## triclinic C8H16CuN8Pt (space group P-1)
r2SCAN+rVV10 results
electron mass (at 8° from b): 13 m_e
electron mass (at 19° from the normal to the ab plane): 32 m_e

## orthorhombic Nb3Sc6LiNa2N12 (space group Fmm2)
PBEsol results
shear modulus (Hill average): 108.3 GPa
Young's modulus (Hill average): 264.9 GPa
highest zone-centre vibration of the computed cell: 752.9 cm⁻¹
energy of mixing from LiSc2NbN4 and NaSc2NbN4 in the Fmm2 structure: 0.195 meV/atom
Poisson's ratio (Hill average): 0.223
longitudinal speed of sound in a polycrystal: 7.947 km/s

## trigonal BiCa2I (space group P3m1)
PBEsol results
lowest optical phonon at the zone centre (negative if imaginary): 46.51 cm⁻¹
mean electronic relative permittivity: 6.407
long-wavelength refractive index (mean over directions): 2.531

## Pd3CuGe2 (space group Ibam)
r2SCAN results
permittivity at 633 nm (ε1): -6.1
permittivity at 633 nm (ε2): 17

## α-Zn2V2O7 (space group C2/c), Al on Zn's site
r2SCAN with HSE06 band edges results
remark: further charges may be stable
unpaired electrons (charge +1): 0.00
unpaired electrons (charge 0): 1

## In6S7 (space group P21/m), Cl on S's site, site 2e at 0.83 0.25 0.97
HSE06 results
transition level above valence band (+1/0): 0.81 eV
transition level below conduction band (+1/0): 0.00 eV

## TaNS (space group P213)
HSE06 results
theoretical least direct gap: 3.09 eV
theoretical band gap with spin-orbit coupling: 2.37 eV
density: 8.89 g/cm³
energy above competing phases: 98 meV/atom

## Rb3Pb2NpS6 (space group C2/m)
r2SCAN+rVV10 results
sizes of spin moments (with spin-orbit coupling, Np): 2.22 μB

## half-Heusler PbPdZr, at 300 K
r2SCAN results
frequency below which heat is carried in 100 nm grains (50%): 64 cm-1
frequency below which heat is carried in 100 nm grains (90%): 140 cm-1

## monoclinic ScNi3Ca4Na2O12 (space group C2)
r2SCAN results
volume: 11.3 Å³/atom

## tetragonal Cu2BiLiF8 (space group I422)
r2SCAN+U results
magnetic moment: 0.00 μB/atom

## monoclinic PaBa2N3 (space group C2/m)
r2SCAN results
theoretical band gap: 0.70 eV